| Compound | Symmetry | Case | Method | Remark | Result |
|---|---|---|---|---|---|
| Mn$_4$MgCaO$_{10}$ | Amm2 | - | DFT-PBEsol | not the ground state | volume 13 Å³ per atom |
| 6H-perovskite Ru$_2$InBa$_3$O$_9$ | - | - | DFT-r2SCAN | - | largest atomic moment 1.37 μB; magnetisation 0.00 T; lead of parallel spins over the best other order -10 meV per magnetic atom |
| Co$_3$LuB$_2$ | P6/mmm | - | r²SCAN+D3 | - | energy of formation -0.5 eV per atom |
| La5PtAu2 | Pbam | - | DFT-r2SCAN | - | volume 30 Å³ per atom |
| pyrochlore Ti$_2$Tm$_2$O$_7$ | - | Tm$_{\mathrm{Ti}}$ | r²SCAN with HSE06 band edges | - | zero phonon line (electron capture at charge 0) 3.53 eV; relaxation energy (electron capture at charge 0) 1.03 eV; mean phonon energy (electron capture at charge 0) 57 meV; lower bound on the Huang Rhys factor (electron capture at charge 0) 17.9; emission peak if radiative (electron capture at charge 0) 2.50 eV |
| UAgBa$_2$O$_6$ | C2/m | - | DFT-r2SCAN | - | net moment 0.0 μB per atom |
| Ca$_2$Si$_5$N$_8$ | Cc | temperature: 300 | DFT-r2SCAN | - | lattice thermal conductivity in its best direction at 300 K by the Boltzmann equation in r2SCAN 7.65 W/(m K); mean lattice thermal conductivity with one isotope of each element at 300 K by the Boltzmann equation in r2SCAN 6.17 W/(m K); share of the heat-carrying phonons' scattering that is by four-phonon collisions at 300 K by the Boltzmann equation in r2SCAN 10.4 %; free path beyond which half of the heat is carried at 300 K by the Boltzmann equation in r2SCAN 65.0 nm; lattice thermal conductivity along a at 300 K by the Boltzmann equation in r2SCAN 6.37 W/(m K); lattice thermal conductivity along b at 300 K by the Boltzmann equation in r2SCAN 4.51 W/(m K) |
| Cu$_2$CaSr$_3$O$_6$ | Cm | - | r²SCAN+U | - | net moment 0.0 μB per atom |